First-principles data

Task: estimate the AM05 result for delta′-LiAl$_3$.
Answer: cell volume (4 atoms) 63.76 Å³

Task: estimate the r²SCAN result for BiScS3 (P21/m).
Answer: conventional cell volume 260.7 Å³ and number of formula units Z 2

Task: estimate the PET-MAD-S 1.6 (machine-learned potential) result for rhombohedral Ba$_2$AgCu$_2$ (R$\bar{3}$m).
Answer: unit cell volume (hexagonal axes) 505.5 Å³, number of atoms in the cell 15 and volume per atom 33.70 Å³

Task: estimate the MACE-MPA-0 (machine-learned potential) result for monoclinic Zn$_2$Ag$_3$ (C2/m).
Answer: cell volume (10 atoms) 165.7 Å³

Q: What does r²SCAN give for Sr2V2O7 (C2/m)?
A: The unit cell volume is 361.7 Å³, the number of atoms in the cell is 22 and the volume per atom is 16.44 Å³.

Task: estimate the MACE-MPA-0+D3(BJ) (machine-learned potential) result for t-hafnium oxide.
Answer: volume of the unit cell 66.13 Å³ and number of atoms in the cell 6

Q: What does AM05 give for Ba4Hf3PbO12 (P4/mmm)?
A: The unit cell volume (20 atoms) is 292.4 Å³.

Q: What does MACE-MPA-0+D3(BJ) (machine-learned potential) give for Sr3PbS (Pm-3m)?
A: The unit cell volume (5 atoms) is 177.1 Å³.

Q: What does PBEsol give for MgCdZn2S4 (Cm)?
A: The cell volume is 340.9 Å³ and the number of formula units Z is 2.

Task: estimate the r²SCAN result for rhombohedral HfZrC$_2$ (R$\bar{3}$m).
Answer: unit-cell volume (hexagonal axes, 12 atoms) 153.5 Å³ and volume per atom 12.79 Å³

Q: What does rev-vdW-DF2 give for As2SO2 (P1) (remark: doubtful: it relaxed to a cell whose proportions differ from the given one's by over 8%)?
A: The cell volume V is 95.70 Å³, the number of atoms in the cell is 5 and the volume per atom is 19.14 Å³.

Q: What does BEEF-vdW give for triclinic sodium diselenide (P$\bar{1}$)?
A: The unit cell volume (4 atoms) is 117.1 Å³.

Q: What does PET-MAD-S 1.6 (machine-learned potential) give for In4As3N (P-43m)?
A: The volume of the conventional unit cell (8 atoms) is 196.6 Å³.

Task: estimate the HSE06 result for LuSb2O4Cl (P4/mmm, tetragonal).
Answer: cell volume V (Z = 1) 122.3 Å³

Task: estimate the r2SCAN+rVV10 result for rhombohedral Cu$_3$MoI$_3$Cl$_3$ (R$\bar{3}$).
Answer: unit cell volume (hexagonal axes, 60 atoms) 1670 Å³ and volume per atom 27.83 Å³

Task: estimate the PET-MAD-S 1.6 (machine-learned potential) result for cubic calcium chloride (Fm$\bar{3}$m).
Answer: cell volume (Z = 4) 300.8 Å³

Q: What does PET-MAD-S 1.6 (machine-learned potential) give for cubic Ga$_4$SbAs$_3$ (P$\bar{4}$3m)?
A: The unit cell volume is 194.4 Å³, the number of formula units Z is 1 and the volume per atom is 24.30 Å³.

Q: What does TM give for tetragonal ZrNbW$_2$Ge$_2$ (P4mm)?
A: The volume of the conventional unit cell is 101.6 Å³ and the number of formula units Z is 1.

Task: estimate the r²SCAN result for cubic Cs$_2$NaP$_3$O$_6$S$_3$ (P2$_1$3).
Answer: unit cell volume 1270 Å³ and number of atoms in the cell 60

Q: What does r²SCAN give for hexagonal ThRuAl (P$\bar{6}$2m)?
A: The cell volume is 181.4 Å³ and the number of formula units Z is 3.

Q: What does r²SCAN give for orthorhombic Mg$_3$Zn$_2$O$_5$ (Cmcm)?
A: The cell volume is 378.8 Å³ and the number of atoms in the cell is 40.

Task: estimate the PET-MAD-S 1.6 (machine-learned potential) result for Sc4WRu5 (P4/mmm).
Answer: unit-cell volume (10 atoms) 160.7 Å³

Q: What does r2SCAN+rVV10 give for Li$_6$MgCl$_8$ Suzuki phase?
A: The conventional cell volume is 1058 Å³ and the number of formula units Z is 4.

Task: estimate the MACE-MPA-0 (machine-learned potential) result for Fe2Co3Pd3 (Fmmm).
Answer: conventional cell volume (32 atoms) 422.3 Å³